Within DFT-r2SCAN, In3O2F5 (space group Pnma, #62) (evaluated at temperature T = 300 K) is found to have a lattice contribution to the thermal conductivity along a within one grain of size 100 nm of 3.3 W/m·K, a phonon thermal conductivity in the b direction inside one 100 nm grain of 2.0 W/m·K and a lattice thermal conductivity κL of an individual 100 nm crystallite along the c axis of 2.5 W/m·K. Within r2SCAN+rVV10, a PtTeS/In2Se3-tet van der Waals heterostructure (remark: unreliable, as it has next to no gap) is found to have an interlayer binding energy of 14.2 meV/Å², an interlayer distance d of 3.27 Å and a potential step due to the interface dipole of 0.277 eV. Hf2ZrRh (space group P4/mmm, #123) was studied in DFT-r2SCAN, where its density of states at the Fermi level with spin-orbit coupling equals 0.86 per eV per atom and its atomization energy per atom with SOC equals 6.18 eV per atom. N_i in Al7BN8 (space group Cm, #8) was studied in r2SCAN with HSE06 band edges (remark: further charges may be stable), where its Ec − ε(3+/2+) equals 4.44 eV, its ε(2+/0) − Ev equals 1.48 eV, its Ec − ε(2+/0) equals 3.61 eV, its ε(0/-) − Ev equals 2.66 eV and its Ec − ε(0/-) equals 2.43 eV. ScHfZn (space group I4mm, #107) was studied in DFT-r2SCAN, where its partial DOS of Sc 3d states at EF per eV and Sc atom equals 0.99, its partial DOS of Hf 5d states at EF per eV and Hf atom equals 0.98 and its partial DOS of Zn 3d states at EF per eV and Zn atom equals 0.010. Ag3SnCl8 (space group C222, #21) was studied in r2SCAN+rVV10, where its magnetization equals 0.009 T and its spin polarization P at the Fermi energy equals -60 %. the CaGa4 (1 0 0) surface (space group I4/mmm, #139) (6.5-Å-thick slab) was studied in DFT-r2SCAN, where its surface energy equals 0.77 J/m². K2Cu(CO3)2 (space group Fdd2, #43) was studied in r2SCAN+U, where its magnetic ordering (Curie) temperature equals 6.5 K, its mean-field ordering temperature equals 10 K, its Curie-Weiss temperature θCW equals 10 K, its bandwidth of the spin-wave dispersion equals 11 meV, its spin wave stiffness D equals 18 meV Å² and its micromagnetic exchange stiffness equals 0.05 pJ/m.